r2SCAN+rVV10 with HSE06 band edges gives CaTe(100) [Fm$\bar{3}$m]/NaBr(100) [Fm$\bar{3}$m] a barrier height for holes going from the film to the substrate of 2.85 eV and a barrier height for electrons going from the substrate to the film of -0.46 eV.
r2SCAN+rVV10 with HSE06 band edges gives Sr$_{2}$In$_{2}$O$_{5}$(100) [Ima2]/Ag$_{3}$PO$_{4}$(100) [P$\bar{4}$3n] a barrier height for holes going from the film to the substrate of 0.93 eV and a barrier height for electrons going from the substrate to the film of 1.46 eV.
r2SCAN+rVV10 with dielectric-dependent hybrid r2SCAN band edges predicts that CdSnP$_{2}$(101) [I$\bar{4}$2d]/ZnGeAs$_{2}$(101) [I$\bar{4}$2d], coincidence cell 3 (remark: not checked against measurements) has a barrier height for holes going from the film to the substrate of -0.44 eV and a barrier height for electrons going from the substrate to the film of -0.13 eV.
r2SCAN+rVV10 with HSE06 band edges gives InTaO$_{4}$(010) [P2/c]/TaON(100) [P2$_{1}$/c] a barrier height for holes going from the film to the substrate of -1.76 eV and a barrier height for electrons going from the substrate to the film of 0.526 eV.
r2SCAN+rVV10 with HSE06 band edges predicts that LiNbO$_{2}$(0001) [P6$_{3}$/mmc]/MgAl$_{2}$O$_{4}$(111) [Fd$\bar{3}$m] has a barrier height for holes going from the film to the substrate of 3.01 eV and a barrier height for electrons going from the substrate to the film of -1.90 eV.
r2SCAN+rVV10 with HSE06 band edges predicts that BeS(110) [F$\bar{4}$3m]/CuGaSe$_{2}$(101) [I$\bar{4}$2d] has a barrier height for holes going from the film to the substrate of -1.97 eV and a barrier height for electrons going from the substrate to the film of 0.749 eV.
r2SCAN+rVV10 with HSE06 band edges gives Pca21 ZrO2(110) on Fm-3m GeTe(110) a barrier height for holes going from the film to the substrate of -4.09 eV and a barrier height for electrons going from the substrate to the film of 1.12 eV.
r2SCAN+rVV10 with HSE06 band edges predicts that GaP(110) [F$\bar{4}$3m]/Y$_{6}$WO$_{12}$(01$\bar{1}$2) [R$\bar{3}$] has a barrier height for holes going from the film to the substrate of 1.84 eV and a barrier height for electrons going from the substrate to the film of -0.368 eV.
r2SCAN+rVV10 with HSE06 band edges predicts that I-42d CuInSe2(103) on I-42d CuGaTe2(103), fit 2 (remark: not checked against measurements) has a barrier height for holes going from the film to the substrate of -0.45 eV and a barrier height for electrons going from the substrate to the film of -0.90 eV.
r2SCAN+rVV10 with HSE06 band edges predicts that La$_{3}$TaO$_{7}$(110) [Cmcm]/KLuS$_{2}$(0001) [R$\bar{3}$m] has a barrier height for holes going from the film to the substrate of -0.127 eV and a barrier height for electrons going from the substrate to the film of 1.52 eV.
r2SCAN+rVV10 with HSE06 band edges predicts that Pr$_{2}$O$_{2}$S(0001) [P$\bar{3}$m1]/MoSe$_{2}$(0001) [P6$_{3}$/mmc] (remark: 4f levels left out) has a barrier height for holes going from the film to the substrate of -0.496 eV and a barrier height for electrons going from the substrate to the film of 1.98 eV.
r2SCAN+rVV10 with HSE06 band edges predicts that TlSbTe$_{2}$(0001) [R$\bar{3}$m]/Si(111) [Fd$\bar{3}$m] has a barrier height for holes going from the film to the substrate of 0.00 eV.
r2SCAN+rVV10 with HSE06 band edges gives ZnAl$_{2}$S$_{4}$(111) [Fd$\bar{3}$m]/MoO$_{3}$(100) [Pnma] a barrier height for holes going from the film to the substrate of 2.30 eV and a barrier height for electrons going from the substrate to the film of 2.51 eV.
r2SCAN+rVV10 with HSE06 band edges predicts that R-3m Ba2NF(0001) on Cmce BaB2Se6(001) has a barrier height for holes going from the film to the substrate of 1.35 eV and a barrier height for electrons going from the substrate to the film of 0.60 eV.
r2SCAN+rVV10 with HSE06 band edges predicts that BaO$_{2}$(001) [I4/mmm]/Cu$_{2}$CdSnS$_{4}$(001) [I$\bar{4}$2m] has a barrier height for holes going from the film to the substrate of -0.95 eV and a barrier height for electrons going from the substrate to the film of 1.84 eV.
r2SCAN+rVV10 with HSE06 band edges predicts that BaSrTi$_{2}$O$_{6}$(100) [I4mm] [perovskite (110)]/SrF$_{2}$(110) [Fm$\bar{3}$m] has a barrier height for holes going from the film to the substrate of 3.07 eV and a barrier height for electrons going from the substrate to the film of -2.70 eV.
r2SCAN+rVV10 with HSE06 band edges predicts that Fm-3m CaSe(100) on P-3m1 Ba5Ta4O15(0001) has a barrier height for holes going from the film to the substrate of 2.50 eV and a barrier height for electrons going from the substrate to the film of 1.00 eV.
r2SCAN+rVV10 with HSE06 band edges predicts that MgRh$_{2}$O$_{4}$(111) [Fd$\bar{3}$m]/GdVO$_{4}$(110) [I4$_{1}$/amd] (remark: 4f levels left out) has a barrier height for holes going from the film to the substrate of 2.19 eV and a barrier height for electrons going from the substrate to the film of 0.85 eV.
r2SCAN+rVV10 with HSE06 band edges predicts that P(010) [Cmce]/SnO$_{2}$(110) [P4$_{2}$/mnm], coincidence cell 2 has a barrier height for holes going from the film to the substrate of 3.32 eV and a barrier height for electrons going from the substrate to the film of 0.857 eV.
r2SCAN+rVV10 with HSE06 band edges predicts that CaO$_{2}$H$_{2}$(0001) [P$\bar{3}$m1]/GaN(110) [F$\bar{4}$3m] has a barrier height for holes going from the film to the substrate of -2.61 eV and a barrier height for electrons going from the substrate to the film of 0.532 eV.
r2SCAN+rVV10 with HSE06 band edges gives Fm-3m NaCl(100) on Immm Rb2PtS2(001) a barrier height for holes going from the film to the substrate of -4.75 eV and a barrier height for electrons going from the substrate to the film of -0.471 eV.
r2SCAN+rVV10 with HSE06 band edges gives I-42d ZnSnP2(110) on F-43m ZnSe(110) (remark: not checked against measurements) a barrier height for holes going from the film to the substrate of 0.54 eV and a barrier height for electrons going from the substrate to the film of -0.09 eV.
r2SCAN+rVV10 with HSE06 band edges predicts that I-42d CuGaSe2(101) on I-42d CuInSe2(101) has a barrier height for holes going from the film to the substrate of -0.0250 eV and a barrier height for electrons going from the substrate to the film of 0.597 eV.
r2SCAN+rVV10 with HSE06 band edges predicts that GaAs(110) [F$\bar{4}$3m]/Ga$_{7}$Te$_{10}$(01$\bar{1}$2) [R32] has a barrier height for holes going from the film to the substrate of 0.08 eV and a barrier height for electrons going from the substrate to the film of -0.10 eV.
r2SCAN+rVV10 with HSE06 band edges predicts that CuBr(110) [F$\bar{4}$3m]/ZnSnP$_{2}$(110) [I$\bar{4}$2d] (remark: not checked against measurements) has a barrier height for holes going from the film to the substrate of -0.22 eV and a barrier height for electrons going from the substrate to the film of 0.25 eV.
r2SCAN+rVV10 with HSE06 band edges gives AgLaOS(001) [P4/nmm]/Si$_{3}$N$_{4}$(10$\bar{1}$0) [P31c] a barrier height for holes going from the film to the substrate of 0.593 eV and a barrier height for electrons going from the substrate to the film of -3.16 eV.
r2SCAN+rVV10 with HSE06 band edges gives Cu$_{2}$ZnSiS$_{4}$(010) [Pmn2$_{1}$]/Zr$_{3}$GeO$_{8}$(101) [I$\bar{4}$2m] a barrier height for holes going from the film to the substrate of 2.58 eV and a barrier height for electrons going from the substrate to the film of -0.44 eV.
r2SCAN+rVV10 with HSE06 band edges gives BaO(100) [Fm$\bar{3}$m]/Ca$_{3}$PN(110) [Pm$\bar{3}$m] a barrier height for holes going from the film to the substrate of -2.55 eV and a barrier height for electrons going from the substrate to the film of -0.939 eV.
r2SCAN+rVV10 with HSE06 band edges predicts that KBiS$_{2}$(10$\bar{1}$4) [R$\bar{3}$m]/TlBiS$_{2}$(10$\bar{1}$4) [R$\bar{3}$m] has a barrier height for holes going from the film to the substrate of -1.08 eV and a barrier height for electrons going from the substrate to the film of 0.217 eV.
r2SCAN+rVV10 with HSE06 band edges gives InSb(111)A [F$\bar{4}$3m]/RuAl$_{2}$(001) [Fddd] a barrier height for holes going from the film to the substrate of -0.34 eV and a barrier height for electrons going from the substrate to the film of -0.85 eV.
r2SCAN+rVV10 with HSE06 band edges gives CaMg$_{2}$As$_{2}$(10$\bar{1}$1) [P$\bar{3}$m1]/BeTe(110) [F$\bar{4}$3m] a barrier height for holes going from the film to the substrate of 1.11 eV and a barrier height for electrons going from the substrate to the film of 0.57 eV.
r2SCAN+rVV10 with HSE06 band edges gives Fd-3m Si(110) on P42/mnm MgF2(110) a barrier height for holes going from the film to the substrate of 6.45 eV and a barrier height for electrons going from the substrate to the film of -2.07 eV.